According to DFT (r2SCAN), the neutral Va<sub>Sn</sub> defect in fluorite-type PtSn<sub>2</sub> (Sn-rich) has an E<sub>f</sub> (unrelaxed) of 1.09 eV and a Δμ<sub>tot</sub> of 0.0 μB.

At the r²SCAN+rVV10 with HSE06 band edges level, a cubic Cs<sub>2</sub>TeBr<sub>6</sub>(111)/cubic GaAs(111)A junction, coincidence cell 2 shows a valence-band edge of Cs<sub>2</sub>TeBr<sub>6</sub> above that of GaAs of -2.30 eV and a conduction-band edge of Cs<sub>2</sub>TeBr<sub>6</sub> above that of GaAs of -1.17 eV.

At the vdW-DF-cx level, Pd3Nb2O8 (space group P-1) (on the lattice of Cu3Nb2O8) shows a DOS near E<sub>F</sub> (about ±0.4 eV) of 0.302 states/eV per atom.

At the hybrid DFT (HSE06) level, Dy<sub>3</sub>GaS<sub>6</sub>(110) (space group Cmc2<sub>1</sub>) (outermost layer S, subsurface Dy, from the bulk band edges) (remark: 4f levels left out) shows a VBM depth below vacuum of 6.31 eV.

At the r²SCAN+U level, CoAl<sub>2</sub>O<sub>4</sub> (space group Fd-3m) (at 600 K) shows a Λ<sub>median</sub> of heat-carrying phonons of 29 nm, a median v<sub>g</sub> (heat carriers) of 4.4 km/s and a median τ<sub>ph</sub> (heat carriers) of 6.0 ps.

At the r²SCAN+rVV10 level, Nowotny–Juza LiZnN(110) deposited on cubic GaAs(110) shows a work of separation of 0.933 J/m^2, a shortest film–substrate distance of 1.91 Å and an interface dipole potential of -1.30 eV.

According to PBEsol+DMFT at 600 K with a fixed double counting, paramagnetic, Zr2MoCd (space group Fm-3m) (double counting: fixed, bands: pbesol, kelvin: 600) has a band gap of the paramagnetic state from DMFT of 0.0 eV, a DMFT mass enhancement 1/Z of 1.03, a DMFT electronic specific heat coefficient per formula unit of 9.8 mJ/(mol K²), a long-time local moment from DMFT of 0.11 μB and an equal-time local moment from DMFT of 1.691 μB.

According to rVV10, NiO2 (space group P42/mnm) has a volume of 9.2 Å3/atom.

According to PET-MAD-S 1.6 (machine-learned potential), MgRhPdZn (space group F-43m) has a frequency of the lowest Γ-point optical mode (negative values denote imaginary frequencies) of 153.9 1/cm.

According to MVS, Rb<sub>6</sub>OSe<sub>2</sub> (space group P-3m1) (remark: doubtful) has a hole eff. mass (directional harmonic avg.) of 3.562 mₑ.

At the r²SCAN+U+rVV10 shifted to the HSE06 gap level, Cs<sub>2</sub>RbMn<sub>2</sub>Br<sub>7</sub> (space group I4/mmm) shows a n(0) of 1.81, a clamped-ion dielectric permittivity ε(∞) of 3.28, an optical constant n at 589 nm of 1.85, an optical birefringence (λ → ∞) of 0.001, a birefringence value (Δn) at λ = 589 nm of 0.002 and an Abbe number (ν<sub>d</sub>) of 28.

According to DFT (r2SCAN), Ba<sub>3</sub>In<sub>3</sub>Al<sub>2</sub> (space group Cmcm) has a σ<sub>abs</sub>/V for a small spherical nanoparticle in water at λ = 400–700 nm of 14 μm²/μm³ and a σ<sub>abs</sub>/V for a small spherical nanoparticle in water at λ = 700–1350 nm of 4.6 μm²/μm³.

According to DFT (r2SCAN), Ca(HF)(AsF6)2 (space group P21/c) has an occupation n_4s per As atom of 0.6, an occupied As 4s band center relative to the valence band maximum of -8.44 eV, an occupation n_4p per As atom of 0.9, an occupied As 4p band center relative to the valence band maximum of -4.65 eV, an occupation n_1s per H atom of 0.2 and an occupied H 1s band center relative to the valence band maximum of -5.11 eV.

At the r²SCAN+rVV10 and r²SCAN level, Ba2SrAs2 (space group P21/c) shows a Frohlich coupling strength for holes of 2.69, a hole polaron stabilization energy of 47 meV, an effective mass of the hole polaron of 2.3 mₑ and an average LO phonon energy of 17 meV.

According to hybrid DFT (HSE06), Mg<sub>8</sub>ZnN<sub>6</sub> (space group P6<sub>3</sub>/mcm) has an a-axis lattice thermal conductivity at room temperature (BTE, HSE06) of 6.90 W/mK, a phononic thermal conductivity κ<sub>ph</sub> parallel to the crystallographic b axis at room temperature from the BTE at the HSE06 level of 6.90 W/mK, a HSE06 lattice thermal conductivity κ<sub>lat</sub> in the c direction at room temperature from the phonon Boltzmann equation of 9.59 W/mK, a Λ<sub>50</sub> at room temperature (phonon BTE, HSE06) of 51.0 nm, an average lattice thermal conductivity without isotope scattering at room temperature from the Boltzmann transport equation using HSE06 of 8.11 W/mK and a proportion of heat-carrying phonon scattering due to 4-phonon interactions at room temperature (Peierls-Boltzmann equation, HSE06 hybrid functional) of 3.9 %.

At the HSE06 with spin–orbit coupling level, valence-band holes in PdSeO<sub>4</sub> (space group C2/c) shows a S (300 K, doping 1e+18 cm⁻³) of 720 μV K⁻¹, a S (300 K, doping 1e+19 cm⁻³) of 522 μV K⁻¹, a S (300 K, doping 1e+20 cm⁻³) of 327 μV K⁻¹ and a S (300 K, doping 1e+21 cm⁻³) of 152 μV K⁻¹.

According to DFT (r2SCAN), SrGaPO (space group P6<sub>3</sub>mc) has a refractive index n<sub>⊥</sub> for polarisation normal to c of 2.659 and a refractive index for light polarized along the c axis of 2.142.

According to DFT (r2SCAN), Cu<sub>4</sub>Zn<sub>3</sub>Ga (space group P4/mmm) has an imaginary part of the interband dielectric function at 3 eV of 14 and an imaginary part of the interband dielectric function at 5 eV of 5.5.

According to DFT (PBEsol), In4BiS3 (space group I4/mmm) has a volume of 24.0 Å3/atom.

According to DFT (r2SCAN), VMoNiIr (space group Pmmm) has a lightness (L*) of 85, an a* (CIELAB colour) of -1, a b* of 2 and a C* of 2.

At the DFT (r2SCAN) level, the Ni<sub>Co</sub> defect in Ca<sub>2</sub>CoC<sub>2</sub>N<sub>2</sub> (space group C2/c) (1 in 4) shows a DOS near E<sub>F</sub> (about ±0.4 eV) of 0.248 states/eV per atom.

At the PET-OMat-S (machine-learned potential) level, BaNiSn<sub>3</sub> (space group I4mm) shows a frequency of the lowest Γ-point optical mode (negative values denote imaginary frequencies) of 71.88 1/cm.

According to DFT (r2SCAN), Hf<sub>5</sub>Rh<sub>2</sub>In<sub>4</sub> (space group Pbam) has a ρλ product along the least favorable axis of 204 ×10⁻¹⁶ Ω m².

At the r²SCAN+U level, LaAg<sub>8</sub>Mn<sub>7</sub>F<sub>48</sub> (space group P1) shows a formation energy of -2.15 eV/atom.